DFT results

ThCu₂As₂ (P3̄m1) by r2SCAN+rVV10 -> density ρ 8.64 g/cm3, E_compound − E_competing phases 5 meV atom⁻¹, atomization energy per atom 4.90 eV atom⁻¹
MgCrO₄ (I4̄) by r2SCAN+U -> density ρ 1.70 g/cm3
rock-salt TlBr by r²SCAN -> density ρ 6.32 g/cm3, E_compound − E_competing phases -179 meV atom⁻¹, atomization energy per atom 2.68 eV atom⁻¹ [experiment: TlBr (Pm-3m): density = 7.56 g/cm³ (300 K), cohesive energy = 111.5 kcal/mol]
NaZn4P3 (R-3m) by r²SCAN -> density ρ 4.25 g/cm3, E_compound − E_competing phases -12 meV atom⁻¹, atomization energy per atom 2.53 eV atom⁻¹
(H₃O)Cl₃·H₂O (Pc) by r2SCAN+D4 -> density ρ 1.67 g/cm3, E_compound − E_competing phases 54 meV atom⁻¹
zircon (ZrSiO₄) by PBEsol -> density ρ 4.644 g/cm3, avg. NN distance rNN 1.715 Å, unit-cell parameter c 5.986 Å [experiment: density = 4.7 g/cm³ (zircon, mineral), a = 6.604, c = 6.006 Å (zircon, natural, annealed 1 h at 1100 C in borate flux, X-ray powder diffraction)]
MnFeF₆ (P4̄2₁m) by r2SCAN+U -> density ρ 3.66 g/cm3, E_compound − E_competing phases 40 meV atom⁻¹
L12 AgPt₃ by PBEsol -> density ρ 18.85 g/cm3, avg. NN distance rNN 2.785 Å, lattice constant a 3.938 Å, average distance from Pt to its 12 nearest neighbors 2.785 Å, average distance from Ag to its 12 nearest neighbors 2.785 Å [experiment: a = 3.88 Å (γ, L1_2 (AuCu3 type), composition approximate)]
RuSb₂Te (Immm) by r²SCAN -> density ρ 7.69 g/cm3, atomization energy per atom 3.67 eV atom⁻¹, electronic DOS g(EF) 0.05 per eV per atom
L12 Cu₃Al by PBEsol -> density ρ 7.55 g/cm3, electronic DOS g(EF) 0.30 per eV per atom
Ba₂LuNbO₆ (Fm3̄m) by PBE -> density ρ 7.05 g/cm3, E_compound − E_competing phases -49 meV atom⁻¹, atomization energy per atom 6.46 eV atom⁻¹
Cs3Mn2F9 (Cm) by r2SCAN+U+rVV10 -> density ρ 4.45 g/cm3, E_compound − E_competing phases 53 meV atom⁻¹
GeSb₂Te₄ (R3m) by r2SCAN+rVV10 -> density ρ 6.30 g/cm3, E_compound − E_competing phases 9 meV atom⁻¹, atomization energy per atom 2.91 eV atom⁻¹ [experiment: GeSb2Te4 (stable, layered, R-3m): density = 6.467 g/cm³ (calculated from lattice parameters)]
CuI (Pmm2) by vdW-DF-cx -> density ρ 6.02 g/cm3, E_compound − E_competing phases 102 meV atom⁻¹ [experiment: CuI (marshite, F-43m): density = 5.63 g/cm³]
CsAgZrS₃ (Cmcm) by r²SCAN -> density ρ 4.62 g/cm3, E_compound − E_competing phases 37 meV atom⁻¹, atomization energy per atom 4.38 eV atom⁻¹
Eu₂MgSiO₆ (Fm3̄m) by PBE -> density ρ 6.96 g/cm3, E_compound − E_competing phases 105 meV atom⁻¹, atomization energy per atom 5.64 eV atom⁻¹, electronic DOS g(EF) 0.83 per eV per atom
SrOs₂Si₂ (I4/mmm) by r²SCAN -> density ρ 9.56 g/cm3, atomization energy per atom 6.00 eV atom⁻¹, electronic DOS g(EF) 0.434 per eV per atom
PtRhO₂N (P2₁/c) by r²SCAN -> density ρ 11.00 g/cm3, E_compound − E_competing phases 307 meV atom⁻¹, atomization energy per atom 4.59 eV atom⁻¹
LiReO4 (R3m) by PBE -> density ρ 2.91 g/cm3, E_compound − E_competing phases 36 meV atom⁻¹, atomization energy per atom 5.55 eV atom⁻¹ [experiment: LiReO4 (phase not stated): density = 4.61 g/cm³]
Y₂Rh₃Si₅ (Ibam) by r²SCAN -> density ρ 6.38 g/cm3, E_compound − E_competing phases -27 meV atom⁻¹, atomization energy per atom 5.82 eV atom⁻¹, electronic DOS g(EF) 0.38 per eV per atom
ThNCl (P4/nmm) by r²SCAN -> density ρ 7.98 g/cm3, E_compound − E_competing phases -318 meV atom⁻¹, atomization energy per atom 6.45 eV atom⁻¹
ZrCu (Pm3̄m) by r²SCAN -> density ρ 7.40 g/cm3, E_compound − E_competing phases 45 meV atom⁻¹, atomization energy per atom 4.90 eV atom⁻¹, electronic DOS g(EF) 0.51 per eV per atom [experiment: ZrCu (amorphous, metallic glass): density = 7.33 g/cm³]
Li₆UN₄ (P4̄2m), no spin by PBE -> density ρ 4.43 g/cm3, atomization energy per atom 3.91 eV atom⁻¹
RbGaS₂ (C2/c) by r2SCAN+rVV10 -> density ρ 3.28 g/cm3, E_compound − E_competing phases 54 meV atom⁻¹, atomization energy per atom 3.71 eV atom⁻¹